Calculated properties

When NaB3SeO7 (space group P21/c) is calculated with r²SCAN, the hull distance is 0.0 meV atom⁻¹, the cohesion energy is 5.62 eV per atom and the density ρ is 2.68 g/cc.
We ran r²SCAN+U on Ni3(P2O7)2 (space group P1) and found that its hull distance is 125 meV atom⁻¹ and its density ρ is 3.62 g/cc.
We ran r²SCAN+rVV10 on C7H20ClO2PSi2 (space group P-1) and found that its hull distance is 116 meV atom⁻¹, its cohesion energy is 4.10 eV per atom and its density ρ is 1.34 g/cc.
When C4H7N5O (space group P-1) is calculated with r²SCAN+rVV10, the hull distance is 131 meV atom⁻¹, the cohesion energy is 4.60 eV per atom and the density ρ is 1.65 g/cc.